HSE06 gives Na4PbSi2Te6 (C2) a theoretical smallest direct band-gap energy E$_{g}$,dir of 2.38 eV, a theoretical fundamental gap including spin–orbit effects of 1.78 eV and a theoretical min. direct gap (incl. SOC) of 2.13 eV.